r2SCAN run on Ni3Rh3S8 in R-3m finished: net spin moment = 0.00 Bohr magnetons per atom
r2SCAN run on NiCu3 in P63/mmc finished: unscreened plasma energy of the conduction electrons = 5.96 eV, localised surface plasmon Q factor (−ε_1/ε_2) for 633 nm light = 0.49, absorptance averaged over the solar spectrum in the opaque limit = 33 %, visible light transmittance of a 10 nm film = 24 %, mean interband ε″ (800–2500 nm) = 29
r²SCAN+D4 run on MoSeS in R3m finished: net spin moment = 0.00 Bohr magnetons per atom
HSE06 run on half-Heusler TiRhSb(110) surface in F-43m, 6.4 Å film finished: computed E_gap = 0.45 eV
HSE06 run on cubic BAs in F-43m, +1% uniaxial strain along [001] finished: computed direct gap E_g,dir = 4.051 eV; vs measured: unstrained BAs (F-43m): smallest direct gap = 4.12 eV (298 K, ellipsometry)
r2SCAN run on PtSc6O12 in R-3 finished: per-atom electron population of the occupied Pt(5d) states = 7.1, Pt 5d-band center vs. E_F (occupied states) = -5.02 eV, per-atom electron population of the occupied Sc(3d) states = 1.2, Sc 3d-band center vs. E_F (occupied states) = -2.84 eV, per-atom electron population of the occupied O(2p) states = 4.9, O 2p-band center vs. E_F (occupied states) = -2.45 eV
HSE06 run on C36H30Cl4O2P2Ti in P-1 finished: computed direct gap E_g^dir = 3.63 eV, computed energy gap including spin-orbit interaction = 3.63 eV
HSE06 with spin–orbit coupling run on ZnTe/GaSb0.75P0.25 heterostructure on InAs(110) finished: valence band step from GaSb0.75P0.25 to ZnTe = -0.667 eV, computed band gap E_g of ZnTe = 1.990 eV, computed band gap E_g of GaSb0.75P0.25 = 0.380 eV
HLE17 run on Ca2CdO2I2 in C2/m finished: strong-absorption edge at α = 10 × 10⁴ cm⁻¹ = 4.360 eV, optical reflectance for 589 nm light = 11.78 %, real refractive index (589 nm) = 2.045, 589 nm extinction coefficient = 0.000, real refractive index (193 nm) = 2.457, 193 nm extinction coefficient = 1.518
r²SCAN+rVV10 run on Sr2Rh3AuBi4 in P-4m2 finished: reflectance dip wavelength = 440 nm, dip reflectivity R_dip = 30 %
HSE06 with spin–orbit coupling run on Ca7H12Cl2 in P-6, holes finished: Seebeck coefficient at 300 K and a carrier concentration of 1e+18 cm⁻³ = 744 uV/K, Seebeck coefficient at 300 K and a carrier concentration of 1e+19 cm⁻³ = 545 uV/K, Seebeck coefficient at 300 K and a carrier concentration of 1e+20 cm⁻³ = 347 uV/K, Seebeck coefficient at 300 K and a carrier concentration of 1e+21 cm⁻³ = 151 uV/K
r²SCAN+rVV10 run on Ga2SiTe in I-42d, interstitial nickel finished: binding energy of a single interstitial Ni atom = -1.12 eV, volume change on inserting one Ni atom = 3.5 Å3, change in total magnetization of the cell upon insertion of one Ni atom = 0.00 Bohr magnetons